Calculated properties

Crystal & Space group & Case & Method & Density of states within about 0.2 eV of the Fermi level [states/eV per atom] \\
\hline
trigonal Zr$_{3}$CN$_{2}$ (10$\bar{1}$0) surface & #164 & 11.3 Å film & optB88-vdW & 0.337 \\